Q: What does DFT-r2SCAN give for tetragonal SrScZrPt<sub>2</sub> (space group I-4m2, #119)?
A: The σ<sub>abs</sub>/V for a small spherical nanoparticle in water at λ = 400–700 nm is 19 μm²/μm³ and the σ<sub>abs</sub>/V for a small spherical nanoparticle in water at λ = 700–1350 nm is 8.5 μm²/μm³.

Task: estimate the DFT-r2SCAN result for tetragonal Y<sub>2</sub>Pd<sub>9</sub>Pt (space group P4/mmm, #123).
Answer: σ<sub>abs</sub>/V for a small spherical nanoparticle in water at λ = 400–700 nm 13 μm²/μm³ and σ<sub>abs</sub>/V for a small spherical nanoparticle in water at λ = 700–1350 nm 5.4 μm²/μm³